Calculated properties

a model fitted to full electron-phonon transport (PBEsol, on bands fitted to HSE06's) run on KNbS2 [P63/mmc], carriers: electrons finished: optimized power factor S²σ for electron doping (directional mean, model calibrated on full matrix elements) = 27 μW/(cm K²)